Formula; Symmetry; Case; Functional; Adsorption energy of intact H2 (r²SCAN) [eV]
trigonal MgMnO6Te; P312; (0001) surface; r²SCAN; -0.18